Simulation summary

Calculations on Sn5GeSi3C [Cm, no. 8] (-3% biaxial strain parallel to (001)) with PET-OMat-S (machine-learned potential) yield a wavenumber of the lowest-lying optical phonon at the Brillouin zone centre (negative if imaginary) of 43.65 cm⁻¹.